Within HSE06+SOC, holes in Rb2CuVS4 in Fddd is found to have a Seebeck coefficient at 300 K (doping 1e+18 per cm³) of 697 μV/K, a Seebeck coefficient at 300 K (doping 1e+19 per cm³) of 499 μV/K, a Seebeck coefficient at 300 K (doping 1e+20 per cm³) of 302 μV/K and a Seebeck coefficient at 300 K (doping 1e+21 per cm³) of 112 μV/K.
Within r²SCAN+SOC, p-type transport in gallium sulfide (GaS2) in P-1 (remark: The undoped crystal's own electrons and holes change the coefficient by 10 μV/K or more up to 10¹⁸ per cm³ at 900 K, and the second set's often at heavier doping and lower temperature too. Those values hang on the gap, and on giving electrons and holes the same relaxation time. r2SCAN usually makes a gap too narrow. HSE06 gives these bands a gap of 2.16 eV) is found to have a Seebeck coefficient at 300 K (doping 1e+18 per cm³) of 703 μV/K, a Seebeck coefficient at 300 K (doping 1e+19 per cm³) of 505 μV/K, a Seebeck coefficient at 300 K (doping 1e+20 per cm³) of 309 μV/K and a Seebeck coefficient at 300 K (doping 1e+21 per cm³) of 129 μV/K.
N-type conduction in β-tridymite O2Si in P63/mmc was studied in r²SCAN+SOC, where its Seebeck coefficient at 300 K (doping 1e+18 per cm³) equals -431 μV/K, its Seebeck coefficient at 300 K (doping 1e+19 per cm³) equals -239 μV/K and its Seebeck coefficient at 300 K (doping 1e+20 per cm³) equals -84 μV/K.
Within r²SCAN+SOC, p-type transport in fresnoite (Ba2O8Si2Ti) is found to have a Seebeck coefficient at 300 K (doping 1e+18 per cm³) of 760 μV/K, a Seebeck coefficient at 300 K (doping 1e+19 per cm³) of 561 μV/K, a Seebeck coefficient at 300 K (doping 1e+20 per cm³) of 363 μV/K and a Seebeck coefficient at 300 K (doping 1e+21 per cm³) of 161 μV/K.
Within HSE06+SOC, p-type transport in yttrium titanium tin oxide (Y2TiSnO7) in Imma is found to have a Seebeck coefficient at 300 K (doping 1e+18 per cm³) of 527 μV/K, a Seebeck coefficient at 300 K (doping 1e+19 per cm³) of 338 μV/K, a Seebeck coefficient at 300 K (doping 1e+20 per cm³) of 204 μV/K and a Seebeck coefficient at 300 K (doping 1e+21 per cm³) of 121 μV/K.
Electrons in RbBrF6 in R-3m was studied in HSE06+SOC (remark: The electrons are so heavy that they may hop rather than move in bands, which the calculation assumes), where its Seebeck coefficient at 300 K (doping 1e+18 per cm³) equals -773 μV/K, its Seebeck coefficient at 300 K (doping 1e+19 per cm³) equals -575 μV/K, its Seebeck coefficient at 300 K (doping 1e+20 per cm³) equals -376 μV/K and its Seebeck coefficient at 300 K (doping 1e+21 per cm³) equals -179 μV/K.
N-type conduction in GeS3Si in P21/c was studied in HSE06+SOC, where its Seebeck coefficient at 300 K (doping 1e+18 per cm³) equals -424 μV/K, its Seebeck coefficient at 300 K (doping 1e+19 per cm³) equals -232 μV/K and its Seebeck coefficient at 300 K (doping 1e+20 per cm³) equals -83 μV/K.
P-type transport in calcium nickel carbide (Ca4Ni3C5) in C2/m was studied in r²SCAN+SOC (remark: The undoped crystal's own electrons and holes change the coefficient by 10 μV/K or more up to 10²¹ per cm³ at 300 K, up to 10²¹ at 600 K and up to 10²¹ at 900 K, and the second set's often at heavier doping and lower temperature too. Those values, of which some even have their sign reversed, hang on the overlap, and on giving electrons and holes the same relaxation time. r2SCAN can close a real gap. HSE06 gives these bands no gap), where its Seebeck coefficient at 300 K (doping 1e+18 per cm³) equals -4 μV/K, its Seebeck coefficient at 300 K (doping 1e+19 per cm³) equals -4 μV/K, its Seebeck coefficient at 300 K (doping 1e+20 per cm³) equals -4 μV/K and its Seebeck coefficient at 300 K (doping 1e+21 per cm³) equals -6 μV/K.
Within r²SCAN+SOC, holes in YAsOSe2 in P4/nmm (remark: The undoped crystal's own electrons and holes change the coefficient by 10 μV/K or more up to 10¹⁸ per cm³ at 300 K, up to 10¹⁹ at 600 K and up to 10²⁰ at 900 K, and the second set's often at heavier doping and lower temperature too. Those values, of which some even have their sign reversed, hang on the gap, and on giving electrons and holes the same relaxation time. r2SCAN usually makes a gap too narrow) is found to have a Seebeck coefficient at 300 K (doping 1e+19 per cm³) of 166 μV/K, a Seebeck coefficient at 300 K (doping 1e+20 per cm³) of 31 μV/K and a Seebeck coefficient at 300 K (doping 1e+21 per cm³) of 72 μV/K.
P-type transport in cesium mercury tin sulfide (Cs2Hg3Sn2S8) in P-1 was studied in r²SCAN+SOC, where its Seebeck coefficient at 300 K (doping 1e+18 per cm³) equals 598 μV/K, its Seebeck coefficient at 300 K (doping 1e+19 per cm³) equals 401 μV/K, its Seebeck coefficient at 300 K (doping 1e+20 per cm³) equals 213 μV/K and its Seebeck coefficient at 300 K (doping 1e+21 per cm³) equals 76 μV/K.
Within r²SCAN+SOC, p-type transport in silver copper indium sulfide (AgCuIn2S4) in I-4 (remark: The undoped crystal's own electrons and holes change the coefficient by 10 μV/K or more up to 10¹⁹ per cm³ at 600 K and up to 10¹⁹ at 900 K, and the second set's often at heavier doping and lower temperature too. Those values, of which some even have their sign reversed, hang on the gap, and on giving electrons and holes the same relaxation time. r2SCAN usually makes a gap too narrow. HSE06 gives these bands a gap of 1.26 eV) is found to have a Seebeck coefficient at 300 K (doping 1e+18 per cm³) of 559 μV/K, a Seebeck coefficient at 300 K (doping 1e+19 per cm³) of 366 μV/K, a Seebeck coefficient at 300 K (doping 1e+20 per cm³) of 204 μV/K and a Seebeck coefficient at 300 K (doping 1e+21 per cm³) of 86 μV/K.
P-type transport in yttrium gallium iodide (YGaI) in P-3m1 was studied in HSE06+SOC, where its Seebeck coefficient at 300 K (doping 1e+18 per cm³) equals -62 μV/K, its Seebeck coefficient at 300 K (doping 1e+19 per cm³) equals -62 μV/K, its Seebeck coefficient at 300 K (doping 1e+20 per cm³) equals -58 μV/K and its Seebeck coefficient at 300 K (doping 1e+21 per cm³) equals 20 μV/K.
Within r²SCAN+SOC, p-type transport in Ca3GeN3 in R-3 (remark: The undoped crystal's own electrons and holes change the coefficient by 10 μV/K or more up to 10¹⁸ per cm³ at 600 K and up to 10¹⁹ at 900 K, and the second set's often at heavier doping and lower temperature too. Those values, of which some even have their sign reversed, hang on the gap, and on giving electrons and holes the same relaxation time. r2SCAN usually makes a gap too narrow. HSE06 gives these bands a gap of 1.26 eV) is found to have a Seebeck coefficient at 300 K (doping 1e+18 per cm³) of 635 μV/K, a Seebeck coefficient at 300 K (doping 1e+19 per cm³) of 438 μV/K, a Seebeck coefficient at 300 K (doping 1e+20 per cm³) of 245 μV/K and a Seebeck coefficient at 300 K (doping 1e+21 per cm³) of 85 μV/K.
Within r²SCAN+SOC, n-type conduction in In2Se4Te in I4/m is found to have a Seebeck coefficient at 300 K (doping 1e+18 per cm³) of -429 μV/K, a Seebeck coefficient at 300 K (doping 1e+19 per cm³) of -237 μV/K, a Seebeck coefficient at 300 K (doping 1e+20 per cm³) of -85 μV/K and a Seebeck coefficient at 300 K (doping 1e+21 per cm³) of -45 μV/K.
P-type transport in zinc-blende MgSe in F-43m was studied in r²SCAN+SOC, where its Seebeck coefficient at 300 K (doping 1e+18 per cm³) equals 607 μV/K, its Seebeck coefficient at 300 K (doping 1e+19 per cm³) equals 410 μV/K, its Seebeck coefficient at 300 K (doping 1e+20 per cm³) equals 221 μV/K and its Seebeck coefficient at 300 K (doping 1e+21 per cm³) equals 84 μV/K.
Within r²SCAN+SOC, n-type conduction in Ba2NO3Ta in Cmcm is found to have a Seebeck coefficient at 300 K (doping 1e+18 per cm³) of -479 μV/K, a Seebeck coefficient at 300 K (doping 1e+19 per cm³) of -281 μV/K and a Seebeck coefficient at 300 K (doping 1e+20 per cm³) of -92 μV/K.
Within HSE06+SOC, holes in MgCd4O5 in I4/m is found to have a Seebeck coefficient at 300 K (doping 1e+18 per cm³) of 721 μV/K, a Seebeck coefficient at 300 K (doping 1e+19 per cm³) of 523 μV/K, a Seebeck coefficient at 300 K (doping 1e+20 per cm³) of 327 μV/K and a Seebeck coefficient at 300 K (doping 1e+21 per cm³) of 150 μV/K.
N-type conduction in samarium nitride (SmN) in Fm-3m was studied in r²SCAN+SOC (remark: The undoped crystal's own electrons and holes change the coefficient by 10 μV/K or more up to 10¹⁸ per cm³ at 300 K, up to 10¹⁹ at 600 K and up to 10²⁰ at 900 K, and the second set's often at heavier doping and lower temperature too. Those values hang on the gap, and on giving electrons and holes the same relaxation time. r2SCAN usually makes a gap too narrow. In the DFT code and without spin-orbit coupling, HSE06 gives these bands a gap of 0.65 eV), where its Seebeck coefficient at 300 K (doping 1e+18 per cm³) equals -298 μV/K, its Seebeck coefficient at 300 K (doping 1e+19 per cm³) equals -187 μV/K and its Seebeck coefficient at 300 K (doping 1e+20 per cm³) equals -63 μV/K.
N-type conduction in silver zinc gallium selenide (AgZn2GaSe4) in I-42m was studied in r²SCAN+SOC, where its Seebeck coefficient at 300 K (doping 1e+18 per cm³) equals -221 μV/K, its Seebeck coefficient at 300 K (doping 1e+19 per cm³) equals -75 μV/K and its Seebeck coefficient at 300 K (doping 1e+20 per cm³) equals -22 μV/K.
N-type conduction in barium strontium zinc arsenide (BaSrZnAs2) in Cmc21 was studied in HSE06+SOC, where its Seebeck coefficient at 300 K (doping 1e+18 per cm³) equals -394 μV/K, its Seebeck coefficient at 300 K (doping 1e+19 per cm³) equals -210 μV/K and its Seebeck coefficient at 300 K (doping 1e+20 per cm³) equals -72 μV/K.
N-type conduction in AlBS4Zn in I-4 was studied in HSE06+SOC, where its Seebeck coefficient at 300 K (doping 1e+18 per cm³) equals -406 μV/K, its Seebeck coefficient at 300 K (doping 1e+19 per cm³) equals -216 μV/K, its Seebeck coefficient at 300 K (doping 1e+20 per cm³) equals -88 μV/K and its Seebeck coefficient at 300 K (doping 1e+21 per cm³) equals -43 μV/K.
Within r²SCAN+SOC, p-type transport in strontium indium phosphide (SrIn2P2) in P63/mmc (remark: The undoped crystal's own electrons and holes change the coefficient by 10 μV/K or more up to 10¹⁸ per cm³ at 900 K, and the second set's often at heavier doping and lower temperature too. Those values hang on the gap, and on giving electrons and holes the same relaxation time. r2SCAN usually makes a gap too narrow. HSE06 gives these bands a gap of 1.03 eV) is found to have a Seebeck coefficient at 300 K (doping 1e+18 per cm³) of 331 μV/K, a Seebeck coefficient at 300 K (doping 1e+19 per cm³) of 151 μV/K and a Seebeck coefficient at 300 K (doping 1e+20 per cm³) of 43 μV/K.
Within r²SCAN+SOC, n-type conduction in PrAgPb intermetallic in P63mc (remark: The undoped crystal's own electrons and holes change the coefficient by 10 μV/K or more up to 10²¹ per cm³ at 300 K, up to 10²¹ at 600 K and up to 10²¹ at 900 K, and the second set's often at heavier doping and lower temperature too. Those values hang on the overlap, and on giving electrons and holes the same relaxation time. r2SCAN can close a real gap. In the DFT code and without spin-orbit coupling, HSE06 gives these bands no gap) is found to have a Seebeck coefficient at 300 K (doping 1e+18 per cm³) of -23 μV/K, a Seebeck coefficient at 300 K (doping 1e+19 per cm³) of -24 μV/K, a Seebeck coefficient at 300 K (doping 1e+20 per cm³) of -25 μV/K and a Seebeck coefficient at 300 K (doping 1e+21 per cm³) of -27 μV/K.
N-type conduction in trigonal Se was studied in HSE06+SOC, where its Seebeck coefficient at 300 K (doping 1e+18 per cm³) equals -378 μV/K, its Seebeck coefficient at 300 K (doping 1e+19 per cm³) equals -191 μV/K, its Seebeck coefficient at 300 K (doping 1e+20 per cm³) equals -64 μV/K and its Seebeck coefficient at 300 K (doping 1e+21 per cm³) equals -48 μV/K.
P-type transport in anti-Ruddlesden-Popper OP2Sr4 was studied in HSE06+SOC, where its Seebeck coefficient at 300 K (doping 1e+18 per cm³) equals 605 μV/K, its Seebeck coefficient at 300 K (doping 1e+19 per cm³) equals 408 μV/K, its Seebeck coefficient at 300 K (doping 1e+20 per cm³) equals 220 μV/K and its Seebeck coefficient at 300 K (doping 1e+21 per cm³) equals 71 μV/K.
Within r²SCAN+SOC, holes in HgSnS in P3m1 (remark: The undoped crystal's own electrons and holes change the coefficient by 10 μV/K or more up to 10¹⁹ per cm³ at 600 K and up to 10¹⁹ at 900 K, and the second set's often at heavier doping and lower temperature too. Those values, of which some even have their sign reversed, hang on the gap, and on giving electrons and holes the same relaxation time. r2SCAN usually makes a gap too narrow. HSE06 gives these bands a gap of 0.62 eV) is found to have a Seebeck coefficient at 300 K (doping 1e+18 per cm³) of 524 μV/K, a Seebeck coefficient at 300 K (doping 1e+19 per cm³) of 326 μV/K, a Seebeck coefficient at 300 K (doping 1e+20 per cm³) of 137 μV/K and a Seebeck coefficient at 300 K (doping 1e+21 per cm³) of 28 μV/K.
Within HSE06+SOC, p-type transport in H3O8PRb2Se in Pc (remark: The holes are so heavy that they may hop rather than move in bands, which the calculation assumes) is found to have a Seebeck coefficient at 300 K (doping 1e+18 per cm³) of 736 μV/K, a Seebeck coefficient at 300 K (doping 1e+19 per cm³) of 538 μV/K, a Seebeck coefficient at 300 K (doping 1e+20 per cm³) of 339 μV/K and a Seebeck coefficient at 300 K (doping 1e+21 per cm³) of 141 μV/K.
Electrons in beta-Y2Si2O7 in C2/m was studied in HSE06+SOC, where its Seebeck coefficient at 300 K (doping 1e+18 per cm³) equals -413 μV/K, its Seebeck coefficient at 300 K (doping 1e+19 per cm³) equals -221 μV/K and its Seebeck coefficient at 300 K (doping 1e+20 per cm³) equals -73 μV/K.
N-type conduction in barium strontium titanium oxide (Ba2SrTi3O9) in Cmm2 was studied in r²SCAN+SOC, where its Seebeck coefficient at 300 K (doping 1e+18 per cm³) equals -528 μV/K, its Seebeck coefficient at 300 K (doping 1e+19 per cm³) equals -332 μV/K, its Seebeck coefficient at 300 K (doping 1e+20 per cm³) equals -155 μV/K and its Seebeck coefficient at 300 K (doping 1e+21 per cm³) equals -34 μV/K.
P-type transport in tin sulfide (Sn3S4) in C2/m was studied in HSE06+SOC, where its Seebeck coefficient at 300 K (doping 1e+18 per cm³) equals 406 μV/K, its Seebeck coefficient at 300 K (doping 1e+19 per cm³) equals 218 μV/K, its Seebeck coefficient at 300 K (doping 1e+20 per cm³) equals 86 μV/K and its Seebeck coefficient at 300 K (doping 1e+21 per cm³) equals 49 μV/K.
N-type conduction in barium strontium fluoride (Ba2SrF6) in Immm was studied in r²SCAN+SOC, where its Seebeck coefficient at 300 K (doping 1e+18 per cm³) equals -409 μV/K, its Seebeck coefficient at 300 K (doping 1e+19 per cm³) equals -218 μV/K, its Seebeck coefficient at 300 K (doping 1e+20 per cm³) equals -71 μV/K and its Seebeck coefficient at 300 K (doping 1e+21 per cm³) equals -33 μV/K.
Within r²SCAN+SOC, p-type transport in BRbS2 in R-3c is found to have a Seebeck coefficient at 300 K (doping 1e+18 per cm³) of 567 μV/K, a Seebeck coefficient at 300 K (doping 1e+19 per cm³) of 370 μV/K, a Seebeck coefficient at 300 K (doping 1e+20 per cm³) of 183 μV/K and a Seebeck coefficient at 300 K (doping 1e+21 per cm³) of 41 μV/K.